SrZrBi2 (space group #166); hybrid DFT (HSE06); calculated band gap: 0.0 eV
BaSnO2 (space group P21/c); DFT (r2SCAN) (remark: without LO-TO splitting); highest zone-center phonon frequency: 621 cm-1
ScSeCl (space group #59), ultrathin sheet, 2-layer; r²SCAN+D3(BJ); cleavage energy: 0.3 J/m2
TaRhSn (space group #216), (001) plane strained biaxially by +1.5%; N12; calculated smallest direct gap: 1.232 eV
BaPdZn2 (space group #160); HISS; calculated band gap: 0.0 eV
CaSc2B2O7 (space group #155), under 2 GPa pressure; DFT (r2SCAN); lowest optical phonon at the zone centre (negative if imaginary): -39.67 cm⁻¹; mean electronic relative permittivity: 2.699; long-wavelength refractive index (mean over directions): 1.643; birefringence (extraordinary less ordinary index): 0.016
CaSnTeO6 (space group #149); DFT (r2SCAN); electron density of states mass: 0.44 m_e; effective density of conduction states at 300 K: 7.3e+18 per cm³; distance to the next conduction band: 3.06 eV; hole mass: 5.5 m_e; hole density of states mass: 7.9 m_e; effective density of valence states at 300 K: 5.6e+20 per cm³
BaCu10P4 (space group C2/m); DFT (r2SCAN); nearest neighbours (Cu–P): 2.25 Å; nearest neighbours (Ba–P): 3.17 Å